Simulation summary

Within PBEsol, LaAgCuAl₃ (P-6m2, hexagonal) is found to have a ρλ figure of merit for basal-plane transport of 15.91 10⁻¹⁶ Ω m², a ρλ along the c-axis of 20.86 10⁻¹⁶ Ω m², a Poisson's ratio νH in the Hill approximation of 0.256, a vL (polycrystal) of 5.381 km/s, a S-wave velocity of the polycrystalline material of 3.083 km/s and an elastic Debye temperature θD of 386.5 K.